DFT results

formula	symmetry	system	theory	remark	result
ZrN	P-62m	-	SCAN	-	density of states within about 0.2 eV of the Fermi level 0.649 states/eV per atom
La<sub>2</sub>Pt<sub>6</sub>Sn	C2/m	-	DFT (r2SCAN)	-	states at the Fermi level 0.41 per eV per atom
SrAuGa	Imm2	-	DFT (r2SCAN)	-	field gradient Vzz (Ga) 0.91 ×10²¹ V/m²; field gradient's asymmetry (Ga) 0.06; quadrupole coupling size (Ga) 3.75 MHz; highest NQR line (Ga) 1.88 MHz
Cu2GaAlSe3S	P1	-	DFT-PBEsol	doubtful	mean electronic relative permittivity 9.380; long-wavelength refractive index (mean over directions) 3.063
Ca2BiF	P21/c	-	r2SCAN+rVV10	-	isochoric specific heat at 298 K 0.301 J/(g K)
GdY<sub>15</sub>O<sub>24</sub>	C2	-	DFT (r2SCAN)	-	effective density of valence states at 300 K 2.6e+20 per cm³; distance to the next valence band of its spin 0.00 eV; distance to the valence top of the other spin 0.10 eV
BaFe<sub>2</sub>OS<sub>2</sub>	Pmmn	-	DFT (r2SCAN)	-	hole mass (along c) 5.6 m_e; hole mass (along a) 13 m_e; hole mass (along b) 25 m_e
La<sub>4</sub>Ti<sub>3</sub>O<sub>12</sub> (0001) grown on Nb<sub>2</sub>O<sub>5</sub> (100)	-	-	r2SCAN+rVV10 with HSE06 band edges	-	valence offset (film less substrate) 0.74 eV; conduction offset (film less substrate) 1.13 eV
Ba<sub>3</sub>CaRh<sub>2</sub>O<sub>9</sub>	P-3m1	-	DFT (r2SCAN)	-	formation energy -2.13 eV/atom
Ba<sub>2</sub>SiO<sub>4</sub>	P2<sub>1</sub>/m	-2.4% biaxial strain in the (100) plane	hybrid DFT (HSE06)	-	calculated band gap 6.17 eV
RbBi<sub>2</sub>Br<sub>7</sub>	P-1	(110) surface, 12.7 Å film	DFT (r2SCAN)	-	calculated band gap 2.69 eV
RhPd<sub>3</sub>	I4/mmm	-	DFT (r2SCAN)	-	permittivity at 633 nm (ε1) -20; permittivity at 633 nm (ε2) 26
Ni<sub>5</sub>SnGe	P4/mmm	-	hybrid DFT (HSE06)	-	calculated band gap 0.00 eV
PtZn<sub>3</sub>	I4/mmm	-	r2SCAN+rVV10	-	shear modulus 58 GPa; Young's modulus 156 GPa
AgAu<sub>2</sub>Bi	P4/mmm	-	DFT (r2SCAN)	-	states at the Fermi level 0.36 per eV per atom
SrSiO3	P-1	N on O's site, site 2i at 0.44 0.69 0.86	r2SCAN with HSE06 band edges	-	transition level below conduction band (+1/0) 5.86 eV; transition level above valence band (0/-1) 2.50 eV; transition level below conduction band (0/-1) 3.69 eV
TaSe<sub>3</sub> (10-1)/MnBi (10-11)	-	-	r2SCAN+rVV10	-	work of separation 1.01 J/m²; shortest distance across 2.39 Å; contact potential 1.72 eV
NbPt5	Cmmm	-	DFT (r2SCAN)	-	states at the Fermi level per eV per atom of its element (Nb 4d) 0.72; states at the Fermi level per eV per atom of its element (Pt 5d) 0.65
Ga<sub>2</sub>Al<sub>3</sub>	R-3m	-	DFT (r2SCAN)	-	volume 16.4 Å³/atom
CrPd<sub>2</sub>Ag	P4/mmm	-	DFT-PBEsol	-	density of states within about 0.2 eV of the Fermi level 0.808 states/eV per atom; mean Fermi velocity 3.128 10⁵ m/s; spin polarisation near the Fermi level 72.43 %; shear modulus (Hill average) 71.30 GPa; Young's modulus (Hill average) 186.4 GPa; elastic constant C11 228.7 GPa
LiCu<sub>2</sub>Si	Fm-3m	-	AM05	without LO-TO splitting	highest zone-center phonon frequency 453 cm-1
Fe<sub>3</sub>Se<sub>3</sub>S	R-3m	-	hybrid DFT (HSE06)	-	calculated band gap 0.00 eV
P63mc AlN(10-10) on Pn-3m Ag2O(100)	-	-	r2SCAN+rVV10 with HSE06 band edges	-	valence offset (film less substrate) -0.39 eV; conduction offset (film less substrate) 4.23 eV
Al<sub>4</sub>Se<sub>3</sub>S	P6<sub>3</sub>mc	-	r2SCAN+rVV10	-	net magnetic moment 0.00 μB/atom
Ba<sub>3</sub>Pd<sub>3</sub>Al	Cmcm	-	DFT (r2SCAN)	-	mean Bader charge (Ba) 1.11 e; mean Bader charge (Pd) -1.39 e; mean Bader charge (Al) 0.83 e
AgMgAsO4	I-4	-	DFT (r2SCAN)	-	highest phonon frequency 892 cm-1; highest longitudinal phonon frequency at gamma 892 cm-1; mean phonon frequency 367 cm-1; Debye temperature of the mean phonon frequency 703 K; widest phonon gap 265 cm-1; zero point energy 68.2 meV/atom
Y2Ni5Si4	Fmmm	-	DFT (r2SCAN)	-	interband ε2 (3 eV) 11; interband ε2 (5 eV) 8.7
Cu2CdSiSeS3	Pmn21	random alloy	DFT (r2SCAN)	-	mean nearest neighbour distances (Cu–Se) 2.43 Å; mean nearest neighbour distances (Cu–S) 2.30 Å; mean nearest neighbour distances (Cd–Se) 2.64 Å; mean nearest neighbour distances (Cd–S) 2.56 Å; mean nearest neighbour distances (Si–Se) 2.28 Å; mean nearest neighbour distances (Si–S) 2.15 Å
TaNb<sub>14</sub>Pd	Cmmm	-	DFT (r2SCAN)	-	absorption of a small sphere in water (400 to 700 nm) 13 μm²/μm³; absorption of a small sphere in water (700 to 1350 nm) 3.3 μm²/μm³
Hf5TiIn6	Immm	-	DFT (r2SCAN)	-	calculated band gap 0.00 eV
Lu<sub>2</sub>S<sub>2</sub>Te	Immm	-	DFT-PBEsol	doubtful	mean electron effective mass 0.56 m_e
Ti<sub>2</sub>Mn<sub>2</sub>AlGa<sub>3</sub>	I4mm	-	DFT (r2SCAN)	doubtful	bulk modulus 107 GPa